DFT results

r2SCAN meta-GGA run on tetragonal FePd₂Pt [P4/mmm] finished: bulk modulus K = 206 GPa
r2SCAN meta-GGA run on tetragonal BaGa₂GeMn [P4/mmm] finished: bulk modulus K = 53 GPa
r2SCAN meta-GGA run on orthorhombic Al₄Ga₄Mg₃ [Immm] finished: bulk modulus K = 65 GPa
r2SCAN meta-GGA run on rhombohedral AcAgAlNbO₆ [R3] finished: bulk modulus K = 196 GPa